DFT results

- Pt2Ga2O7 [C2/m, #12], temperature: 300: Boltzmann equation in the hybrid HSE06 average frequency-normalised phonon broadening at 300 K at the HSE06 level 0.9 %, relative coherence contribution to the lattice thermal conductivity at 300 K (BTE, HSE06) 1.19 %